defect pyrochlore TaKO3 by a fit to the RPA's screening (on r2SCAN's bands) → reciprocal screening length 1.33 Å⁻¹